Calculated properties

Crystal & Symmetry & System & Functional & Remark & Result & lab value \\
\hline
InSeS & P21/c & neutral Se vacancy, 24-atom cell & HISS & - & computed largest spacing between adjacent energy levels near the Fermi level 2.120 eV; computed HOMO-LUMO gap 2.120 eV & - \\
Sc4Ni2AlGe4 & C2/m & - & DFT-r2SCAN & - & mean atomic volume 16.7 Å3/atom & - \\
SeO$_2$ & P2$_1$2$_1$2$_1$ & at 1 GPa & HSE06+D3 & doubtful & electron effective mass m* 0.86 m_0 & - \\
Cs$_2$TaSI$_5$ & I4mm & - & r²SCAN+rVV10 shifted to the HSE06 gap & - & n$_{⊥c}$ (λ = 589 nm) 2.56; refractive index for 589 nm light polarised parallel to the c-axis 2.31 & - \\
Sr2RuCuN & P4/mmm & - & DFT-r2SCAN & - & ΔE$_f$ -0.28 eV/atom & - \\
La$_3$ZrP$_5$ & P6$_3$/mcm & - & DFT-r2SCAN & - & La 5d projected DOS at the Fermi level (states/eV per La atom) 0.069; La 4f projected DOS at the Fermi level (states/eV per La atom) 0.049; Zr 4d projected DOS at the Fermi level (states/eV per Zr atom) 0.17; P 3p projected DOS at the Fermi level (states/eV per P atom) 0.31 & - \\
HfSnO$_4$ & Cmmm & Sn$_\text{i}$, Δμ at the growth limit of lowest defect ΔH$_f$ & r²SCAN with HSE06 band edges & further charges may be stable & defect formation energy at the valence band maximum (q = +4) -5.96 eV; defect formation energy at the valence band maximum (q = +3) -2.69 eV; defect formation energy at the valence band maximum (q = 0) 7.11 eV & - \\
HfSe$_3$ & - & two-dimensional crystal & DFT-r2SCAN & - & lattice parameter along the a axis 3.743 Å; b-axis length 5.456 Å; height difference Δz between the highest and lowest atoms 6.166 Å & - \\
CaCu$_2$Si$_2$ & I4/mmm & - & DFT-r2SCAN & - & average partial charge on calcium by Bader partitioning 1.38 e; average partial charge on copper by Bader partitioning -0.28 e; average partial charge on silicon by Bader partitioning -0.41 e & - \\
La$_5$Ag & P4/mmm & - & DFT-r2SCAN & - & bare conduction-electron plasma energy E$_p$ 2.88 eV; smallest eigenvalue of the unscreened plasma frequency tensor 2.19 eV; lowest-energy plasmon 9.31 eV; quasi-static Q$_{LSPR}$ (−ε$_1$/ε$_2$) at 633 nm 0.37; solar-weighted absorptance of an optically thick sample 36 %; daylight transmission at 10 nm thickness 22 % & - \\
Zr12InAl3 & P4/mmm & - & DFT-r2SCAN & - & ε$_2$^inter(0.5 eV) 72; ε$_2$^inter(0.75 eV) 64; ε$_2$^inter(1 eV) 51; ε$_2$^inter(1.25 eV) 38; ε$_2$^inter(1.5 eV) 31; ε$_2$^inter(2 eV) 21 & - \\
Hf3TaP4 & P3m1 & - & DFT-PBEsol & - & near-Fermi-level density of states (DOS, window half-width ≈ 0.2 eV) 0.327 states/eV per atom; Voigt–Reuss–Hill shear modulus 96.73 GPa; E$_{VRH}$ 242.8 GPa; C$_{11}$ 250.4 GPa; C$_{12}$ 107.8 GPa; C$_{13}$ 124.0 GPa & - \\
Ca$_3$SbO$_6$ & R$\bar{3}$ & - & DFT-r2SCAN & - & magnetisation μ$_{0M}$ 0.081 T; spin polarization P at the Fermi energy -100 % & - \\
Ag$_2$BeSnTe$_4$ & I$\bar{4}$ & - & AMSET (on r²SCAN's bands) & - & electron mobility in the cell 335.6 cm² V⁻¹ s⁻¹; hole drift mobility in the PV cell 138.8 cm² V⁻¹ s⁻¹ & - \\
ZrFeSi & Pnma & - & DFT-r2SCAN & - & average phonon wavenumber 239 1/cm; Debye temperature θ$_D$ from the average phonon frequency 458 K; maximum phonon gap 63 1/cm; energy of zero-point lattice vibrations 44.4 meV atom⁻¹; constant-volume specific heat capacity at 298 K 0.378 J/(g K) & - \\
K$_2$Cu$_2$NpSe$_4$ & C2/m & - & r²SCAN+rVV10 & - & mean energy of the filled neptunium 5f states measured from the valence band edge -1.27 eV; 4p orbital population per Se atom (occupied states) 4.8; mean energy of the filled selenium 4p states measured from the valence band edge -3.06 eV & - \\
La$_2$Rh$_3$IrSn$_4$ & P$\bar{4}$m2 & - & DFT-r2SCAN & - & N(E$_F$) 0.63 per eV per atom & - \\
Nb2SiC & P63/mmc & - & PBEsol+DMFT & - & largest long-lived d-shell local moment in the paramagnetic state 0.079 μ_B; largest instantaneous d-shell moment m$_{inst}$ 1.688 μ_B; mass enhancement factor 1.058 & - \\
TiAlC$_2$ & P4/mmm & - & DFT-PBEsol & - & Debye temperature (elastic) 798.0 K & - \\
Y$_2$ZrScP$_2$ & Immm & ε$_{biax}$ = +0.8% in the (001) plane & DFT-r2SCAN & - & mean atomic volume 21.1 Å3/atom & - \\
NbCoNi$_2$ & Amm2 & - & DFT-r2SCAN & - & C$_{44}$ 106 GPa; C$_{55}$ 86.5 GPa; C$_{66}$ 85.1 GPa & - \\
a-Al$_{0.5}$Dy$_{0.5}$O$_{1.29}$N$_{0.14}$/GaN stack & - & - & r²SCAN with hybrid band edges & a learned potential made the glass; 4f levels left out & ΔE$_v$ (GaN relative to Al$_{0.5}$Dy$_{0.5}$O$_{1.29}$N$_{0.14}$) 0.415 eV & - \\
Zr$_3$Rh$_2$Ag & P4/mmm & - & DFT-r2SCAN & - & reflectance at 450 nm 30 %; reflectance at 550 nm 48 %; reflectance at 633 nm 65 %; reflectance at 650 nm 67 % & - \\
NiRh$_2$Zn$_3$ & P4/mmm & - & DFT-r2SCAN & - & bulk modulus K 187 GPa & - \\
Dy7Ir2Te2 & Imm2 & - & DFT-r2SCAN & - & ΔE$_f$ -1.06 eV/atom & - \\
KBe2B3O7 & C2/c & - & DFT-r2SCAN & - & m$_e$* (DOS) 0.58 m_0; N$_c$ at 300 K 1.1e+19 per cm³; energy separation between the two lowest conduction bands 0.95 eV; effective hole mass 4.1 m_0; hole density-of-states effective mass 6.9 m_0; 300 K effective density of valence-band states N$_V$ 4.6e+20 per cm³ & - \\
Th$_4$Ir$_3$ & I$\bar{4}$3d & (310) slab & DFT-r2SCAN & - & specific surface energy 1.28 J m⁻² & - \\
Ir$_2$SbAsS$_2$ & R3 & - & r²SCAN+rVV10 & - & ΔE$_f$ -0.64 eV/atom & - \\
SrCaAu4 & Immm & - & DFT-r2SCAN & - & magnitude of the Ca quadrupole coupling constant 1.53 MHz; max. NQR freq. (Ca) 0.322 MHz & - \\
C15 HfV$_2$ & - & - & r²SCANh & - & characteristic Debye temperature Θ 330 K & Debye temperature 187 K (Laves phase, calorimetric) \\
GeSb2Se4 & R-3m & holes & HSE06+SOC & - & peak relaxation-time-normalized power factor at 300 K 17 ×10¹⁰ W/(m K² s); peak relaxation-time-normalized power factor at 600 K 45 ×10¹⁰ W/(m K² s) & - \\
film of cubic Na$_2$S(110) on cubic KCl(100) & - & - & r²SCAN+rVV10 & - & ideal work of separation 0.440 J m⁻²; closest atomic contact across the interface 2.91 Å; interface dipole barrier 0.859 eV & - \\